First-principles data

With BLYP, we obtain for Sn4Ge7Si (P3m1) a unit-cell volume (Z = 1) of 356.5 Å³. Calculations on GaB$_{5}$N$_{4}$P$_{2}$ (Amm2) with GFN1-xTB (tight binding) yield a unit-cell volume of 308.2 Å³ and a number of formula units Z of 2. With DFT-HSE06, we obtain for LaNiSiN (P4/nmm) a unit-cell volume of 120.7 Å³ and a number of formula units Z of 2. With DFT-PBEsol, we obtain for ordered Ta$_{0.5}$Nb$_{0.5}$Co$_{3}$ (Fm$\bar{3}$m) a unit-cell volume (32 atoms) of 368.3 Å³.